crystal; space group; method; result
hexagonal CdIn intermetallic; P-6m2; r2SCAN meta-GGA; "volume of the conventional unit cell (Z = 1) 48.77 Å³; volume per atom 24.38 Å³"
tetragonal Ta4WRu intermetallic; P4/mmm; r2SCAN+SOC; unit cell volume (6 atoms) 100.8 Å³